crystal; symmetry; method; result
LaNi4Al; Cmmm; r²SCAN; "size of the Al NMR quadrupolar coupling CQ 8.20 MHz; highest pure quadrupole resonance frequency of aluminum 2.22 MHz"
Mg2ZrFe9; R-3m; r²SCAN; "size of the Zr NMR quadrupolar coupling CQ 38.3 MHz; highest pure quadrupole resonance frequency of zirconium 11.5 MHz"
K2MgZr2Se6; C2/m; r2SCAN+rVV10; "size of the Mg NMR quadrupolar coupling CQ 0.733 MHz; highest pure quadrupole resonance frequency of magnesium 0.216 MHz; Vzz at the Zr nucleus -0.83 ×10²¹ V/m²; asymmetry parameter of the electric field gradient at Zr 0.35; size of the Zr NMR quadrupolar coupling CQ 3.52 MHz; highest pure quadrupole resonance frequency of zirconium 1.03 MHz"
CsRbPtH2 (cesium rubidium platinum hydride); R3m; r2SCAN+rVV10; "size of the Rb NMR quadrupolar coupling CQ 6.46 MHz; highest pure quadrupole resonance frequency of rubidium 3.23 MHz"
SrGaGeH; P3m1; r²SCAN; "size of the Ga NMR quadrupolar coupling CQ 19.3 MHz; highest pure quadrupole resonance frequency of gallium 9.65 MHz; Vzz at the Ge nucleus -8.04 ×10²¹ V/m²; asymmetry parameter of the electric field gradient at Ge 0.00; size of the Ge NMR quadrupolar coupling CQ 38.1 MHz; highest pure quadrupole resonance frequency of germanium 6.35 MHz"
Ca2Rh4GeAs3; P-4m2; r²SCAN; "size of the Ge NMR quadrupolar coupling CQ 48.7 MHz; highest pure quadrupole resonance frequency of germanium 8.11 MHz"
Sc3Zr2Sb3 (scandium zirconium antimonide); P63/mcm; r²SCAN; "size of the Zr NMR quadrupolar coupling CQ 2.69 MHz; highest pure quadrupole resonance frequency of zirconium 0.808 MHz; Vzz at the Sb nucleus 6.59 ×10²¹ V/m²; asymmetry parameter of the electric field gradient at Sb 0.66; size of the Sb NMR quadrupolar coupling CQ 86.5 MHz; highest pure quadrupole resonance frequency of antimony 24.2 MHz"
Ti-Cu-Zn compound Ti2CuZn6; Cmmm; r²SCAN; "size of the Cu NMR quadrupolar coupling CQ 3.92 MHz; highest pure quadrupole resonance frequency of copper 2.05 MHz"
La-Mg-Cu compound LaMgCu5; Pnma; r²SCAN; "size of the Mg NMR quadrupolar coupling CQ 1.34 MHz; highest pure quadrupole resonance frequency of magnesium 0.367 MHz"
Na2PdH4 (sodium palladium hydride); I4/mmm; r²SCAN; "size of the H NMR quadrupolar coupling CQ 0.065 MHz; highest pure quadrupole resonance frequency of hydrogen 0.049 MHz"
Na2Mn(CO3)2; R-3; r2SCAN+U; "size of the Mn NMR quadrupolar coupling CQ 7.00 MHz; highest pure quadrupole resonance frequency of manganese 2.10 MHz; Vzz at the C nucleus 3.05 ×10²¹ V/m²; asymmetry parameter of the electric field gradient at C 0.00; Vzz at the O nucleus -12.6 ×10²¹ V/m²; asymmetry parameter of the electric field gradient at O 1"
C8H11ClCuN2O3S; P-1; r2SCAN+rVV10; "size of the S NMR quadrupolar coupling CQ 5.11 MHz; highest pure quadrupole resonance frequency of sulfur 2.68 MHz; Vzz at the Cl nucleus 10.2 ×10²¹ V/m²; asymmetry parameter of the electric field gradient at Cl 0.81; size of the Cl NMR quadrupolar coupling CQ 20.1 MHz; highest pure quadrupole resonance frequency of chlorine 11.1 MHz"
Ta2GaC (tantalum gallium carbide); R-3m; r²SCAN; "size of the Ga NMR quadrupolar coupling CQ 61.1 MHz; highest pure quadrupole resonance frequency of gallium 30.5 MHz; Vzz at the C nucleus 0.28 ×10²¹ V/m²; asymmetry parameter of the electric field gradient at C 0.01"
SrCo4B4; P42/n; r²SCAN; "size of the Co NMR quadrupolar coupling CQ 13.7 MHz; highest pure quadrupole resonance frequency of cobalt 2.86 MHz; Vzz at the B nucleus 1.25 ×10²¹ V/m²; asymmetry parameter of the electric field gradient at B 0.48; size of the B NMR quadrupolar coupling CQ 1.23 MHz; highest pure quadrupole resonance frequency of boron 0.638 MHz"
C5H5NICl; P-1; r2SCAN+rVV10; "size of the I NMR quadrupolar coupling CQ 116 MHz; highest pure quadrupole resonance frequency of iodine 34.6 MHz; Vzz at the Cl nucleus 35.7 ×10²¹ V/m²; asymmetry parameter of the electric field gradient at Cl 0.22; size of the Cl NMR quadrupolar coupling CQ 70.6 MHz; highest pure quadrupole resonance frequency of chlorine 35.6 MHz"
Ba-Cu-Al compound BaCu5Al2; Immm; r²SCAN; "size of the Al NMR quadrupolar coupling CQ 8.41 MHz; highest pure quadrupole resonance frequency of aluminum 2.52 MHz"